Simulation summary

L10 ZnPt (P4/mmm)
functional: DFT-PBEsol
unit cell volume: 27.91 Å³
number of atoms in the cell: 2
volume per atom: 13.95 Å³